Compound	Symmetry	Method	Remark	Result
tetragonal NbAs	I41md, #109	r2SCAN+rVV10	-	unit cell volume 141.2 Å³; number of atoms in the cell 8; volume per atom 17.65 Å³
tetragonal InSn5GaBi	P4/mmm, #123	GGA-PBEsol	-	unit-cell volume (Z = 1) 206.8 Å³
tetragonal KCoO2	I-42d, #122	GGA-PBEsol	-	volume of the conventional unit cell 226.2 Å³; number of formula units Z 4
monoclinic Ag2In2STe3	C2, #5	TM	doubtful: this method may have relaxed the cell to another structure than the given one	conventional cell volume 477.1 Å³; number of atoms in the cell 16
tetragonal Au2ZnCl4	I-42m, #121	DFT-LDA	-	conventional cell volume (14 atoms) 334.0 Å³
tetragonal Cu3SnS4	-	r²SCAN	-	volume of the conventional unit cell (Z = 2) 307.0 Å³; volume per atom 19.19 Å³
CsRbSc2O4	Pc	r2SCAN+rVV10	-	unit cell volume (16 atoms) 317.3 Å³; volume per atom 19.83 Å³
monoclinic HfPt2Se3Te3	Cm, #8	rev-vdW-DF2	-	cell volume V 460.1 Å³; number of atoms in the cell 18
TaW3Bi	P4/nmm	r2SCAN+rVV10	-	unit cell volume (Z = 2) 192.4 Å³; volume per atom 19.24 Å³
orthorhombic ScUS3	Cmcm, #63	r²SCAN	-	unit cell volume 423.8 Å³; number of atoms in the cell 20
rhombohedral CaAg2HgBr6	R3, #146	r2SCAN+rVV10	-	cell volume V (hexagonal axes, Z = 3) 852.6 Å³; volume per atom 28.42 Å³
rhombohedral ScZrP2	R-3m, #166	r²SCAN	-	volume of the unit cell (hexagonal axes) 223.0 Å³; number of atoms in the cell 12